| Compound | Space group | Case | lab value | Theory | Remark | Result |
|---|---|---|---|---|---|---|
| B13P2 | R-3m, rhombohedral | - | formation enthalpy = -167 kJ/mol (298 K) | RPA@r2SCAN | - | E_form 0.07 eV atom⁻¹ |
| CaTi3O7 | Pnma | - | - | DFT (r2SCAN) | - | compression modulus 47 GPa |
| Rb3Cd2NiF9 | P-3m1 | - | - | r2SCAN+U | - | in-plane (ab) hole effective mass 2.3 m0; hole eff. mass (c direction) 16 m0 |
| CaMg6Zn6 | P6/mmm, hexagonal | - | - | DFT (r2SCAN) | - | spectral width of the indefinite-permittivity range 0.00 eV; interband ε_2 averaged over 800–2500 nm 69 |
| Sr4PSbI2 | P2/m | Ge substituting for Sb, 1 in 4 | - | DFT (PBEsol) | doubtful | calculated maximum gap around the Fermi energy 0.391 eV |
| InGa3Sb4 | P-43m, cubic | - | - | r2SCAN+rVV10 | - | mean atomic volume 27.7 Å3/atom |
| lanthanum copper oxyselenide | P4/nmm, tetragonal | - | - | PBE0 | - | E_form -2.23 eV atom⁻¹ |
| Nb5Si3B | P63/mcm | - | - | DFT (r2SCAN) | - | ρ(300 K) 40.0 μΩ·cm |
| FeCo14Zn | Amm2, orthorhombic | - | - | DFT (r2SCAN) | - | magnetic moment per atom 1.73 μ_B/atom |
| Fe9Ga7O24 | P1, triclinic | - | - | r2SCAN+U | - | mean atomic volume 10.5 Å3/atom |
| LiCoMnO4 | Imma, orthorhombic | - | - | DFT (r2SCAN) | - | largest atom-resolved magnetic moment 2.54 μ_B; μ_0M_s 0.00 T; E(lowest non-FM order) − E(FM) -3 meV per magnetic atom |
| Mn2ZrS4 | P4122, tetragonal | - | - | DFT (r2SCAN) | - | Curie temperature 179 K; mean-field ordering temperature 293 K; T_CW -429 K; magnon bandwidth W 33 meV |